Q: What does r²SCAN give for ordered Ba0.5Ca0.5Au2 (P6/mmm)?
A: The average Bader volume per Ba atom is 27.4 Å3, the average Bader volume per Ca atom is 13.4 Å3 and the average Bader volume per Au atom is 27.9 Å3.

Q: What does r²SCAN give for Y2O2(CN2) (P-3m1)?
A: The Bader partial charge averaged over Y sites is 2.22 e, the Bader partial charge averaged over C sites is 1.76 e, the Bader partial charge averaged over O sites is -1.43 e and the Bader partial charge averaged over N sites is -1.67 e.

Q: What does r²SCAN give for intermetallic ZrMn6Sn6 (P6/mmm)?
A: The percent change in lattice parameter a per 1% change in volume is 0.36 and the Δc/c0 in percent at a ΔV/V0 of 1% is 0.27.

Q: What does r2SCAN+SOC give for a (11-20)-oriented surface of LaYBiTe (lanthanum yttrium bismuth telluride) (R3m) (6.7 Å thick) (remark: doubtful: it includes the strain energy of another functional's geometry)?
A: The surface formation energy is 0.88 J m⁻².